DFT results

We ran DFT-r2SCAN on rhombohedral Rb2Zr(IO3)6 (space group R-3, no. 148) and found that its highest phonon frequency is 865 cm-1, its mean phonon frequency is 325 cm-1, its Debye temperature of the mean phonon frequency is 623 K, its widest phonon gap is 200 cm-1, its zero point energy is 60.4 meV/atom and its isochoric specific heat at 298 K is 0.403 J/(g K).

We ran DFT-r2SCAN on monoclinic Mg2C3 (space group C2/m, no. 12) (calculated at 600 K) and found that its median free path (heat carriers) is 7.5 nm, its median speed (heat carriers) is 5.0 km/s and its median lifetime (heat carriers) is 1.5 ps.